DFT results

Ag2Ga2Te3Se in #5, temperature: 450 by r2SCAN+rVV10 -> maximum directional lattice thermal conductivity at 450 K from the Boltzmann transport equation with r2SCAN 0.71 W/mK, isotope-pure κph at T = 450 K, averaged over directions (BTE, r2SCAN) 0.68 W/mK, four-phonon scattering rate of heat-carrying phonons normalized to their total rate at 450 K (Boltzmann equation, r2SCAN functional) 33.0 %, MFP below which phonons contribute 50% of κ_lat at 450 K (r²SCAN, BTE) 11.4 nm, lattice thermal conductivity κa at 450 K from r2SCAN BTE calculations 0.67 W/mK, r2SCAN lattice thermal conductivity κL in the b direction at 450 K from the phonon Boltzmann equation 0.69 W/mK